Computed values

formula & space group & functional & result \\
\hline
RbMnPuO$_{6}$ & No. 149 & r2SCAN+U & Mn magnetic moment 2.58 μ_B; Pu magnetic moment 1.39 μ_B; O magnetic moment -0.10 μ_B \\
RhPt7 & Fm-3m & DFT (r2SCAN) & Rh magnetic moment 0.80 μ_B \\
PbCoTc$_{2}$O$_{8}$ & No. 12 & r2SCAN+U & Co magnetic moment 2.49 μ_B; Tc magnetic moment -0.39 μ_B \\
LaW$_{4}$O$_{12}$ & No. 229 & r2SCAN+U & W magnetic moment 0.09 μ_B \\